Simulation summary

- monoclinic Ca8Mn8HfSi7O32 [Cm, no. 8]: hybrid DFT (HSE06) volume of the conventional unit cell (Z = 2) 1459 Å³, volume per atom 13.03 Å³
- tetragonal Au3Cu [I4/mmm, no. 139]: r2SCAN+SOC volume of the conventional unit cell 128.1 Å³, number of formula units Z 2